{"formula": "Au1 Sb3", "sg": "R-3m, rhombohedral", "xc": "r²SCAN+rVV10", "theoretical band-gap energy (incl. SOC) [eV]": 0.00}
{"formula": "CaCu5-type SrCu5", "case": "(30-31) slab", "xc": "r2SCAN", "E_surf [J m-2]": 1.13}